Formula & Space group & Theory & Remark & Surface formation energy [J/m^2] \\
\hline
Cu2FeAlTe4 (1 0 3) & P-4m2 & r2SCAN+rVV10 & may be polar & 0.5 \\
W2AlSi3 (0 0 1) & P4mm & r2SCAN meta-GGA & - & 2.2 \\